Calculations on PbSrBaCl₆ in P3̄1c, trigonal with r²SCAN+rVV10 yield a quadrupole coupling size (Sr) of 12.6 MHz, a highest NQR line (Sr) of 2.10 MHz, a field gradient Vzz (Pb) of 4.59 ×10²¹ V/m², a field gradient's asymmetry (Pb) of 0.00, a field gradient Vzz (Cl) of 4.30 ×10²¹ V/m² and a field gradient's asymmetry (Cl) of 1.

With DFT-r2SCAN, we obtain for Pt₆V₂Ti in Immm, orthorhombic a magnetic moment of 0.00 μB/atom.

Calculations on RhLa₂Ca₂ in P4/mmm, tetragonal with DFT-r2SCAN yield a density of 4.162 g/cm³, a mean distance to the nearest neighbour of 3.051 Å, a lattice constant a of 5.570 Å, a lattice constant c of 5.928 Å and a mean distance from the Rh site to its 6 nearest neighbours of 2.845 Å.

With DFT-r2SCAN, we obtain for CuHf₂B₂ in Cmmm, orthorhombic a field gradient Vzz (Hf) of -5.21 ×10²¹ V/m², a field gradient's asymmetry (Hf) of 0.10, a quadrupole coupling size (Hf) of 424 MHz, a highest NQR line (Hf) of 90.9 MHz, a field gradient Vzz (Cu) of -3.55 ×10²¹ V/m² and a field gradient's asymmetry (Cu) of 0.19.

Calculations on the palladium(111)/LiRhO₂(0001) interface with r²SCAN+rVV10 with HSE06 band edges (remark: this method failed a lab check: a barrier's change between two metals on one substrate) yield an electron barrier of 2.25 eV and a hole barrier of 1.13 eV.

Calculations on SrKPS₄ in Pnma, orthorhombic with r²SCAN+rVV10 yield an elastic constant (C11) of 36.9 GPa, an elastic constant (C12) of 12.2 GPa, an elastic constant (C13) of 18.3 GPa, an elastic constant (C22) of 57.2 GPa, an elastic constant (C23) of 12.6 GPa and an elastic constant (C33) of 30.2 GPa.

Calculations on La2Zn3Ga4Sn in P-4m2 with DFT-r2SCAN yield a bulk modulus of 73 GPa.

With r²SCAN shifted to the HSE06 gap, we obtain for GaHg₂LiS₄ in I4̄2m, tetragonal a refractive index at 589 nm (across c) of 2.76 and a refractive index at 589 nm (along c) of 2.72.

Calculations on C₁₂H₈CdI₂N₄O in P2₁, monoclinic with r²SCAN+rVV10 shifted to the HSE06 gap yield a refractive index at 589 nm (at 3° from a) of 1.75, a refractive index at 589 nm (along b) of 1.94 and a refractive index at 589 nm (nearly perpendicular to the ab plane) of 2.13.

Calculations on InFeLu₂ in P4/mmm, tetragonal (keeping the Sc₂FeIn lattice) with PBEsol+DMFT yield a largest lasting moment of a d shell in the paramagnet of 0.226 μB, a largest instantaneous moment of a d shell of 1.656 μB and a mass enhancement of the quasiparticles of 1.235.

Calculations on Zn₂CdBe₃S₆ in P3m1, trigonal with DFT-PBEsol yield a volume of 17.4 Å³/atom.

With DFT-r2SCAN, we obtain for TlIO₃ in R3m, rhombohedral (remark: signs depend on the cell's orientation) a Pockels coefficient (r33) of 4.61 pm/V, a Pockels coefficient (r51) of -2.88 pm/V, a Pockels coefficient (r22) of -0.65 pm/V and a Pockels coefficient (r13) of 0.65 pm/V.